Simulation summary

| Formula | Symmetry | Functional | Result |
|---|---|---|---|
| HgAlSiSb3 | C222_1 | r2SCAN+rVV10 | unit cell volume (24 atoms) 707.8 Å³; volume per atom 29.49 Å³ |
| HfTi5In4 | P4/mmm | DFT (r2SCAN) | unit cell volume (10 atoms) 194.3 Å³ |